Calculated properties

* Al2MoO6 in P42/mnm, Nb on Mo's site: DD-RSH-CAM (remark: further charges may be stable) transition level ε(0/-) measured from the VBM 1.15 eV, transition level ε(0/-) measured down from the CBM 1.90 eV
* orthorhombic tin selenide in Pnma, Br atom occupying a Se lattice site (Br_Se): DFT-HSE06 (remark: further charges may be stable) transition level ε(+/0) measured from the VBM 1.04 eV, transition level ε(+/0) measured down from the CBM 0.00 eV